V2B3 in Cmcm was studied in DFT (r2SCAN), where its mean linear thermal expansion (100 K) equals 1.3 ppm/K, its mean linear thermal expansion (200 K) equals 3.9 ppm/K, its mean linear thermal expansion (300 K) equals 5.6 ppm/K, its mean linear thermal expansion (400 K) equals 6.6 ppm/K, its mean linear thermal expansion (500 K) equals 7.2 ppm/K and its mean linear thermal expansion (700 K) equals 7.9 ppm/K.

langasite-type Ca3Al3NbSi2O14 was studied in DFT (r2SCAN), where its mean linear thermal expansion (1000 K) equals 10.0 ppm/K and its mean linear thermal expansion (1300 K) equals 10.1 ppm/K.

Within DFT (r2SCAN), cubic lanthanum oxide is found to have a mean linear thermal expansion (1000 K) of 8.6 ppm/K and a mean linear thermal expansion (1300 K) of 8.7 ppm/K.

BaGa4O7 in Pmn21 was studied in DFT (r2SCAN), where its mean linear thermal expansion (100 K) equals 3.7 ppm/K, its mean linear thermal expansion (200 K) equals 5.8 ppm/K, its mean linear thermal expansion (300 K) equals 7.1 ppm/K, its mean linear thermal expansion (400 K) equals 7.8 ppm/K, its mean linear thermal expansion (500 K) equals 8.1 ppm/K and its mean linear thermal expansion (700 K) equals 8.5 ppm/K.